Simulation summary

cubic TbMgCo4(2 1 1) (space group F-43m, no. 216) was studied in r2SCAN meta-GGA, where its specific surface energy equals 1.8 J/m². tetragonal VSbO4 (space group I4_1md, no. 109) was studied in r2SCAN meta-GGA, where its B/G equals 1.97, its vl equals 7.84 km s⁻¹, its transverse elastic wave velocity vt equals 4.31 km s⁻¹, its average sound velocity equals 4.81 km s⁻¹, its TD equals 643 K and its κL,min equals 1.9 W m⁻¹ K⁻¹. triclinic BaLaThCu3Sb4 (space group P1, no. 1) was studied in AMSET without the carriers' screening of phonons (r²SCAN's bands fitted to HSE06's, with spin-orbit coupling), where its polar optical phonon (POP) fraction of intrinsic hole scattering at 300 K equals 96 %, its best-to-worst-axis S²σ ratio at 300 K from AMSET, at the hole concentration that maximises the best-axis S²σ equals 1.7, its (S²σ)_max for hole doping along the highest-PF axis (AMSET, T = 300 K) equals 48.9 μW/(cm K²), its p-type conductivity at p = 10¹⁹ cm⁻³ and 300 K (AMSET) equals 177 S/cm and its hole mobility at p = 10¹⁹ cm⁻³ and 300 K (AMSET) equals 111 cm2/V·s. triclinic C20H18Br4Cl2I2N2O2 (space group P-1, no. 2) was studied in r²SCAN+rVV10, where its n-type DOS effective mass equals 5.7 m0, its effective density of states for electrons at T = 300 K equals 3.4e+20 cm^-3, its energy difference between the first and second conduction bands equals 1.09 eV, its effective mass (holes) equals 12 m0, its density of states effective mass of holes equals 13 m0 and its effective valence band density of states (300 K) equals 1.1e+21 cm^-3. rhombohedral Sr3GaRhO6(10-11) (space group R-3c, no. 167) (top layer half a plane of Rh, then O) was studied in r2SCAN meta-GGA, where its outward displacement of the outermost Rh atoms relative to the slab centre equals -0.08 Å. demicheleite-(Br) (BiSBr) (structure relaxed with r2SCAN+rVV10) was studied in HSE06 hybrid DFT, where its calculated band-gap energy equals 2.7 eV. Experiment gives it a band gap of 1.88 eV (SbSI type). V3O2(BO3) (space group P21212) was studied in r²SCAN+U shifted to the HSE06 gap, where its calculated absorption onset energy minus bandgap equals 0.03 eV, its E_onset (direct absorption, α = 10/μm) equals 1.31 eV, its direct-transition absorption coefficient α(589 nm) equals 7.0 per μm and its ideal PCE at 0.5 μm absorber thickness (direct transitions only) equals 31.6 %. orthorhombic Rb3Cu2Cl7 (space group Ccce, no. 68) was studied in r²SCAN+rVV10, where its stiffness coefficient c44 equals 6.1 GPa, its stiffness coefficient c55 equals 15.5 GPa and its stiffness coefficient c66 equals 6.1 GPa. Within r2SCAN meta-GGA, orthorhombic Cu3VSe2S2 (space group Cmm2, no. 35) (remark: without LO-TO splitting) is found to have a highest optical phonon frequency at Γ of 440 1/cm. Within MACE-MPA-0 (machine-learned potential), orthorhombic Hf2Nb2N3 (space group Imm2, no. 44) is found to have a formation energy of -1.3 eV atom⁻¹. Within r2SCAN meta-GGA, tetragonal Sr2Ir4GaSn3 (space group P-4m2, no. 115) is found to have a formation energy of -0.5 eV atom⁻¹. Hf2TlC MAX phase was studied in PBEsol with spin–orbit coupling, where its electron-phonon coupling strength equals 0.15, its percentage of the electron-phonon coupling constant λ from the three lowest branches equals 14 %, its Tc equals 0.00 K, its Tc^aniso equals 0.00 K, its Sommerfeld constant γ including the electron-phonon factor (1 + λ) equals 2.5 mJ/(K² mol of formula units) and its D(EF) including both spins equals 0.23 per eV per atom. Within r2SCAN meta-GGA, orthorhombic HfCuB (space group Cmcm, no. 63) is found to have an unscreened Drude plasma energy of 4.03 eV, a minimum Drude plasma frequency over polarization directions of 1.99 eV, a lowest bulk plasmon energy of 19.18 eV, a solar-weighted absorptance of an optically thick sample of 50 %, a fraction of daylight transmitted by a 10-nm-thick film of 26 % and a width of the hyperbolic frequency range of 0.33 eV. Within r²SCAN with HSE06 band edges, a K-for-Ba substitution in cubic Ba2ZrTiO6 (space group Fm-3m, no. 225) (at the allowed chemical potentials that minimize its formation energy) is found to have a formation energy (charge +1, Fermi level at VBM) of 1.32 eV and a formation energy (charge -1, Fermi level at VBM) of 1.86 eV. Within r2SCAN meta-GGA, monoclinic La2C2N4IBr (space group Pm, no. 6) is found to have an εs of 15. tetragonal VAs (space group I4_1md, no. 109) was studied in r2SCAN meta-GGA, where its absorptive part of the interband relative permittivity at 0.5 eV equals 37, its absorptive part of the interband relative permittivity at 0.75 eV equals 34, its absorptive part of the interband relative permittivity at 1 eV equals 23, its absorptive part of the interband relative permittivity at 1.25 eV equals 27, its absorptive part of the interband relative permittivity at 1.5 eV equals 32 and its absorptive part of the interband relative permittivity at 2 eV equals 20. C17H11CoN3O4 (space group Pc) was studied in r²SCAN+rVV10 shifted to the HSE06 gap, where its E_onset (direct absorption, α = 1/μm) equals 3.32 eV, its calculated absorption onset energy minus bandgap equals 0.03 eV, its E_onset (direct absorption, α = 10/μm) equals 4.07 eV, its direct-transition absorption coefficient α(589 nm) equals 0.00 per μm and its ideal PCE at 0.5 μm absorber thickness (direct transitions only) equals 1.9 %. Within r2SCAN meta-GGA, non-crystalline Si0.67Al0.21Zr0.12O0.517N0.919 (remark: a learned potential made the glass) is found to have an εs of 9.569. Within r²SCAN+rVV10, Rb2Gd2TeS3 (space group P3m1) is found to have a me* of 0.71 m0. Within r²SCAN with HSE06 band edges, a Li-for-Zn substitution in orthorhombic ZnSn2O5 (space group Cmcm, no. 63) is found to have a 0–0 transition energy for electron capture starting from charge state 0 of 1.86 eV, a Franck-Condon shift dFC for capture of an electron by a center of charge 0 of 0.84 eV, a mean phonon energy of the q → q − 1 electron-capture transition with q = 0 of 54 meV, a lower bound on the Huang–Rhys factor S for electron capture in charge state 0 of 15.6, a classical barrier for electron capture by multiphonon emission at a center of charge 0 of 0.31 eV and a luminescence band maximum for radiative capture of an electron by the defect with charge 0 of 1.02 eV. Within r²SCAN+SOC, trigonal Nb3TiC2Ge2 (space group P3m1, no. 156) is found to have a formation energy of -0.7 eV atom⁻¹. Within r²SCAN+U, rhombohedral NiF3 (space group R-3, no. 148) (calculated at 600 K) is found to have a κph ∥ a of 4.9 W m⁻¹ K⁻¹, a b-direction phonon thermal conductivity kph of 4.9 W m⁻¹ K⁻¹ and a phonon thermal conductivity parallel to c of 6.8 W m⁻¹ K⁻¹. I41/a ZrGeO4(112) on Fm-3m PbTe(110) was studied in r²SCAN+rVV10, where its work of separation equals 0.765 J/m², its shortest nearest-neighbour distance across the interface equals 2.38 Å and its interfacial dipole energy equals 0.522 eV. cubic Ac4SeS3Cl4 (space group P-43m, no. 215) was studied in EV93, where its me* equals 0.77 m0.